Q: What does HSE06 hybrid DFT give for orthorhombic Cu2ZnGeS2Te2 in #42 (at a pressure of 4 GPa)?
A: The theoretical electronic band gap is 0.61 eV.

Task: estimate the PET-OMat-S+D3(BJ) (machine-learned potential) result for monoclinic Mg2ZnI6 in #12 (in the Mg2CdI6 lattice).
Answer: lowest ω_opt(Γ) (< 0 if imaginary) 35.97 cm^-1

Task: estimate the r²SCAN+D3(BJ) result for Zr4P2Se3S in Pm (-1.5% uniaxial strain along [100]).
Answer: longest P bond length in the first coordination shell 2.646 Å and average lateral strain 0.340 %

Task: estimate the r2SCAN meta-GGA result for PrPt in Cmcm.
Answer: average imaginary part of the interband relative permittivity (800–2500 nm) 17

Q: What does GGA-PBEsol give for monoclinic Li2Ni2TeO6 in #12 (remark: not the ground state)?
A: The highest spin moment of any atom is 1.538 μ_B.

Q: What does GGA-PBEsol give for monoclinic CuNbO3 in #12 (ε_[100] = +1.5%, uniaxial)?
A: The E(ε) − E(0) is 0.476 meV per atom and the σ (uniaxial, tension positive) is 1.054 GPa.

Task: estimate the r2SCAN meta-GGA result for hexagonal RbMo3Se3 in #176.
Answer: average volume per atom 24.7 Å^3/atom

Task: estimate the HSE06 with spin–orbit coupling result for electrons in LuHCl in R-3m.
Answer: peak thermoelectric power factor per relaxation time at 300 K 3.1 ×10¹⁰ W/(m K² s), peak thermoelectric power factor per relaxation time at 600 K 9.1 ×10¹⁰ W/(m K² s) and peak thermoelectric power factor per relaxation time at 900 K 15 ×10¹⁰ W/(m K² s)

Q: What does r²SCAN+U+rVV10 give for trigonal CsNaMoBr6 in #149?
A: The VB effective density of states at 300 K is 2.4e+20 per cm³, the VB1–VB2 splitting in the spin channel of the VBM is 0.13 eV and the absolute VBM↑–VBM↓ separation is 0.28 eV.

Q: What does HSE06 with r²SCAN's spin-orbit shift give for GaS on MoSi2N4?
A: The theoretical band gap Eg of MoSi2N4 is 2.40 eV and the theoretical band gap Eg of GaS is 3.30 eV.

Q: What does r2SCAN meta-GGA give for KHo(CO3)2 in C2/c (remark: 4f levels left out)?
A: The energy above the hull (EAH) is 0.0 meV per atom and the mass per unit volume is 4.19 g/cm3.

Q: What does r2SCAN meta-GGA give for rhombohedral RbRh(SeO4)2 in #148?
A: The energy above the hull (EAH) is 3 meV per atom, the cohesive energy of the solid is 3.80 eV per atom and the mass per unit volume is 4.34 g/cm3.